DFT results

Crystal, Symmetry, Functional, a-axis plasma energy [eV], "ħω_p,c [eV]"
Zr6CoAs2, #189, r²SCAN, 2.1, 4.8